First-principles data

Q: What does r2SCAN give for In6GaN6Sb in R3m?
A: The atomic volume is 17 Å3/atom.

Q: What does DD-r2SCANH give for ordered In0.75Ga0.25P0.75As0.25 in Amm2 (+2% biaxial strain in the (001) plane)?
A: The calculated electronic band gap is 1.1 eV.

Q: What does r2SCAN give for intermetallic Ni3AgCuIn3 in Pmm2 (on the lattice of Ni3AgCuAl3)?
A: The N(E) within ~0.2 eV of E_F is 0.402 states/eV per atom.

Task: estimate the r2SCAN result for thorium copper silicide (ThCuSi) in P-6m2.
Answer: average QTAIM charge of Th 1.73 e, average QTAIM charge of Cu -0.76 e and average QTAIM charge of Si -0.97 e

Task: estimate the strained cells' levels (r2SCAN, without spin-orbit coupling) result for rubidium tin arsenide (RbSn3As3) in Pnma (temperature: 900, bands: hse06, carriers: holes, doping: 19).
Answer: deformation potential E_def of the valence band 2.0 eV

Q: What does r2SCAN+rVV10 give for MgCdTe2 in P3m1 (at 300 K)?
A: The phonon frequency below which 50% of the heat is carried is 28 cm^-1 and the phonon frequency below which 90% of the heat is carried is 62 cm^-1.

Task: estimate the r2SCAN+rVV10 result for monolayer SnS2 on Sb(0001).
Answer: work of adhesion W_adh for rigid separation 0.265 J/m², interface distance d 3.34 angstrom and work function Φ of the contact 4.15 eV

Task: estimate the r2SCAN result for a (10-1) slab of potassium neodymium vanadium oxide (K3NdV2O8) in P21/m (outermost layer KO3, subsurface KV).
Answer: change in distance of the outermost K atoms from the slab midplane on relaxation 0.08 angstrom and change in distance of the outermost O atoms from the slab midplane on relaxation -0.09 angstrom